First-principles data

Compound & Space group & Theory & Heat capacity at constant pressure (T = 300 K) [J/(mol K)] & Specific heat capacity at 300 K [J g⁻¹ K⁻¹] & Electronic heat capacity [J/(mol K)] & experimental value \\
\hline
CoSn2 & I4/mcm & DFT-r2SCAN & 75.6 & 0.255 & 0.6 & - \\
B2 RhAl & Pm-3m & DFT-r2SCAN & 45.4 & 0.350 & 0.4 & - \\
alpha-Al & - & DFT-r2SCAN & 23.4 & 0.867 & 0.3 & heat capacity = 23.7 J/(mol K) (fcc, 273 K) \\
ZrCuSi & Pnma & DFT-r2SCAN & 69.6 & 0.381 & 0.9 & - \\